hexagonal GaTe (P6_3/mmc, hexagonal); PBE+D3; cell volume V: 248.6 Å³; number of atoms in the cell: 8
Li3YF6 (R3, rhombohedral); DFT-r2SCAN; unit cell volume (hexagonal axes): 322.5 Å³; number of formula units Z: 3
EuPd3B (Pm-3m); DFT-r2SCAN; conventional cell volume: 81.60 Å³; number of formula units Z: 1; volume per atom: 16.32 Å³
PaPt2In (Pnma, orthorhombic); DFT-r2SCAN; volume of the unit cell (Z = 4): 332.6 Å³